When BaRuO3 (Pmn21) is calculated with DFT (r2SCAN), the unit cell volume (Z = 4) is 294.2 Å³.
When rhombohedral MgCd6Se6Te (#160) is calculated with DFT (r2SCAN), the unit cell volume (hexagonal axes, 42 atoms) is 1236 Å³.
We ran hybrid DFT (HSE06) on monoclinic Sn3Pb2SeTe4 (#12) and found that its unit cell volume (Z = 2) is 640.5 Å³.
When orthorhombic Np2Au3Al4Si2 (#65) is calculated with DFT (r2SCAN), the unit cell volume (Z = 2) is 428.1 Å³.
When rhombohedral Sr4Zn3HgO8 (#166) is calculated with hybrid DFT (HSE06), the unit-cell volume (hexagonal axes) is 934.9 Å³, the number of atoms in the cell is 48 and the volume per atom is 19.48 Å³.
When orthorhombic CoAgAl2 (#67) is calculated with DFT (PBEsol), the volume of the conventional unit cell is 218.0 Å³ and the number of formula units Z is 4.
When rock-salt rubidium fluoride (#225) is calculated with PBEsol+SOC, the cell volume (8 atoms) is 175.8 Å³.
When YC (C2/m) is calculated with r2SCAN+rVV10, the unit cell volume is 286.2 Å³ and the number of atoms in the cell is 16.
When rhombohedral CoNi3O6 (#146) is calculated with SevenNet-l3i5 (machine-learned potential), the volume of the unit cell (hexagonal axes, 30 atoms) is 280.5 Å³.
We ran DFT (r2SCAN) on rhombohedral Cr3SbS6 (#146) and found that its cell volume (hexagonal axes) is 568.8 Å³ and its number of formula units Z is 3.
We ran r2SCAN+U on mcconnellite (cuprous chromite) and found that its cell volume V (hexagonal axes, Z = 3) is 130.8 Å³.
We ran PBE+U on orthorhombic Gd2Ir3Al9 (#63) and found that its unit cell volume (Z = 4) is 950.3 Å³.
When GaN (P-6m2) is calculated with DFT (r2SCAN), the cell volume V (2 atoms) is 19.89 Å³.
We ran DFT (r2SCAN) on Sr4InGe3 (Pmm2) and found that its volume of the conventional unit cell (Z = 1) is 245.4 Å³.
When monoclinic NaIr(HF2)2F2 (#12) is calculated with DFT (r2SCAN), the cell volume is 249.4 Å³, the number of atoms in the cell is 20 and the volume per atom is 12.47 Å³.
When tetragonal CsAgCdSe2 (#119) is calculated with hybrid DFT (HSE06), the unit cell volume (10 atoms) is 297.4 Å³.